First-principles data

A film, in (110) orientation, of RuWV$_{4}$ (around 8 angstroms thick, outermost ruthenium swapped out for osmium) was studied in LDA, where its calculated energy gap equals 0.00 eV. the 2D heterostructure Ca(OH)$_{2}$/WTeS was studied in r2SCAN+rVV10 with HSE06 band edges (remark: this method failed a lab check: barrier for holes), where its valence band discontinuity ΔE$_{v}$ (positive if higher in the bottom layer) equals 0.112 eV.